revTPSS run on Al2RhRu2Nb in P4mm finished: unit cell volume = 84.79 Å³, number of formula units Z = 1
PBEsol run on GaAlSc4Y2N8 in Cmmm finished: unit-cell volume (32 atoms) = 369.6 Å³